Simulation summary

The Liᵢ defect in fibrous red phosphorus (P) was studied in r2SCAN+rVV10 with HSE06 band edges, where its transition level above valence band (+1/0) equals 2.25 eV and its transition level below conduction band (+1/0) equals 0.10 eV. Within DD-RSH-CAM, C on As's site in Ti2RhIrAs2 (Pm) (site 1b at 0.12 0.5 0.88) (remark: further charges may be stable) is found to have a transition level above valence band (+1/-1) of 0.25 eV and a transition level below conduction band (+1/-1) of 1.31 eV. Within r2SCAN with HSE06 band edges, the La_Sr defect in Sr₅Ga₆O₁₄ (No. 14) (4e (0.41, 0.75, 0.0)) is found to have a transition level above valence band (+1/0) of 4.72 eV, a transition level below conduction band (+1/0) of 0.04 eV, a transition level above valence band (0/-1) of 4.75 eV and a transition level below conduction band (0/-1) of 0.01 eV. Within DD-RSH-CAM, the C_O defect in epsilon-bismuth(III) oxide (8e (0.13, 0.06, 0.83)) (remark: further charges may be stable) is found to have a transition level above valence band (+4/-2) of 3.09 eV and a transition level below conduction band (+4/-2) of 0.86 eV. Within HSE06 hybrid DFT, the Mg_Li defect in lithium triniobate (No. 63) (remark: further charges may be stable) is found to have a transition level above valence band (+1/0) of 4.08 eV and a transition level below conduction band (+1/0) of 0.07 eV. Within DD-RSH-CAM, the V_O defect in lithium ditungstate (No. 2) (atomic position 2i: 0.08, 0.71, 0.87) is found to have a transition level above valence band (+2/+1) of 4.11 eV, a transition level below conduction band (+2/+1) of 2.77 eV, a transition level above valence band (+1/0) of 5.83 eV and a transition level below conduction band (+1/0) of 1.05 eV. Within r2SCAN with HSE06 band edges, the Al_Ti defect in tetragonal BTO (No. 99) (remark: By its imaginary polar vibration the perfect crystal would distort at 0 K, and these numbers are for the undistorted form) is found to have a transition level above valence band (0/-1) of 0.57 eV and a transition level below conduction band (0/-1) of 2.74 eV. Within r2SCAN with HSE06 band edges, the B_C defect in Al₂CS (No. 122) is found to have a transition level above valence band (+2/+1) of 0.14 eV, a transition level below conduction band (+2/+1) of 2.38 eV, a transition level above valence band (+1/0) of 0.82 eV, a transition level below conduction band (+1/0) of 1.71 eV, a transition level above valence band (0/-1) of 1.63 eV and a transition level below conduction band (0/-1) of 0.90 eV. Te vacancy in ZnTe (F-43m) was studied in HSE06 hybrid DFT, where its transition level above valence band (+2/0) equals 1.02 eV and its transition level below conduction band (+2/0) equals 1.30 eV. Sr vacancy in Sr3SbBO3 (P63/mmc) (site 2b at 0 0 0.25) was studied in r2SCAN with HSE06 band edges (remark: further charges may be stable), where its transition level above valence band (-1/-2) equals 0.82 eV and its transition level below conduction band (-1/-2) equals 2.11 eV. The Al_Cu defect in ordered CuAlTe₁.₅S₀.₅ (No. 5) was studied in HSE06 hybrid DFT, where its transition level above valence band (+2/0) equals 1.15 eV, its transition level below conduction band (+2/0) equals 0.91 eV, its transition level above valence band (0/-2) equals 1.88 eV and its transition level below conduction band (0/-2) equals 0.18 eV. The Mg_Hf-Nb_Hf associate in monoclinic hafnia (No. 14) was studied in PBE0 (remark: the host may rearrange around Mg_Hf–Nb_Hf(+1)), where its transition level above valence band (+1/-1) equals 1.50 eV. Interstitial H in Au(SeO3)Cl (P-1) was studied in DD-RSH-CAM, where its transition level above valence band (+1/0) equals 2.28 eV and its transition level below conduction band (+1/0) equals 1.66 eV. Within r2SCAN with HSE06 band edges, the As_Sn defect in full-Heusler Ru₂TiSn (remark: further charges may be stable) is found to have a transition level above valence band (+1/0) of 0.67 eV and a transition level below conduction band (+1/0) of 0.00 eV. The V_C defect in ScAl₃C₃ (No. 194) (4f position, fractional coordinates 1/3, 2/3, 0.09) was studied in HSE06 hybrid DFT (remark: further charges may be stable), where its transition level above valence band (+2/+1) equals 0.74 eV, its transition level below conduction band (+2/+1) equals 0.00 eV, its transition level above valence band (+1/0) equals 0.74 eV and its transition level below conduction band (+1/0) equals 0.00 eV. Within HSE06 hybrid DFT, the V_O defect in MgAl₂TiO₆ (No. 146) (Wyck. 9b, frac. coords. 0.06 0.7 0.28) (remark: further charges may be stable) is found to have a transition level above valence band (+2/+1) of 3.46 eV, a transition level below conduction band (+2/+1) of 1.78 eV, a transition level above valence band (+1/0) of 3.99 eV and a transition level below conduction band (+1/0) of 1.25 eV.